PbGeS2 (space group Amm2)
functional: rVV10
remark: without LO-TO splitting
top zone-centre optical mode: 303 cm-1